Simulation summary

Nb in Im-3m; r²SCAN; cell volume 36.04 Å³; number of atoms in the cell 2
MnO in P42/mnm; PBE+U; cell volume (8 atoms) 117.0 Å³
CuLa2CsSe4 in Cmcm; r2SCAN+rVV10; cell volume 957.1 Å³; number of formula units Z 4; volume per atom 29.91 Å³
Au2BaP4 in I4/mmm; vdW-DF-cx; cell volume 305.7 Å³; number of atoms in the cell 14; volume per atom 21.83 Å³
ordered Zn0.25Cd0.75Se in P-43m; PBE; cell volume (8 atoms) 223.7 Å³
V2WNbO8 in Imm2; PBEsol; cell volume 256.3 Å³; number of atoms in the cell 24
AuMn3N in P-4m2; PBEsol; cell volume 58.34 Å³; number of atoms in the cell 5; volume per atom 11.67 Å³
BiTl5Se4 in C2/m; SevenNet-0 (machine-learned potential); cell volume (20 atoms) 698.9 Å³
W2HfO8 in P-3m1; rev-vdW-DF2; cell volume (11 atoms) 178.2 Å³
GaRhV6 in Pm-3; vdW-DF3-opt1; cell volume (Z = 1) 105.4 Å³; volume per atom 13.17 Å³
SnPtIrSiSb in P21; r2SCAN+rVV10; cell volume 387.4 Å³; number of atoms in the cell 20; volume per atom 19.37 Å³
Mg2NH in Pmmn; r²SCAN; cell volume 88.64 Å³; number of formula units Z 2
In3AuTi4 in P4/mmm; PBEsol; cell volume (8 atoms) 143.2 Å³
ZrSi2N4 in Imma; GFN1-xTB (tight binding); cell volume (Z = 4) 282.6 Å³
CsI3 in R-3m; LDA; cell volume (hexagonal axes, 12 atoms) 512.9 Å³
GaBP2 in P-4m2; LDA; cell volume (4 atoms) 60.78 Å³